Formula & Method & Remark & Dielectric constant (electronic part) & Static permittivity ε$_{s}$ \\
\hline
amorphous In54Sn32Ga14 oxide & r²SCAN+rVV10 & a learned potential made the glass & 4.35 & 16.3 \\
glassy Al$_{0.33}$Si$_{0.31}$Hf$_{0.24}$Mg$_{0.12}$O$_{x}$ & r²SCAN+rVV10 & a learned potential made the glass & 3.00 & 9.76 \\
glassy Ba$_{0.34}$Ti$_{0.07}$Te$_{0.59}$O$_{x}$ & r²SCAN+rVV10 & a learned potential made the glass & 3.71 & 19.3 \\
glassy Si$_{0.62}$Sr$_{0.32}$Al$_{0.06}$O$_{x}$ & r²SCAN+rVV10 & a learned potential made the glass & 2.51 & 7.32 \\
glassy Al$_{0.6}$La$_{0.24}$Ca$_{0.16}$O$_{x}$ & r²SCAN+rVV10 & a learned potential made the glass & 3.16 & 13.0 \\
glassy Si$_{0.54}$B$_{0.23}$Ca$_{0.18}$Al$_{0.05}$O$_{x}$ & r²SCAN+rVV10 & a learned potential made the glass & 2.35 & 5.33 \\
glassy Zn$_{0.52}$Ge$_{0.28}$W$_{0.2}$O$_{x}$ & r²SCAN+rVV10 & a learned potential made the glass & 3.59 & 11.6 \\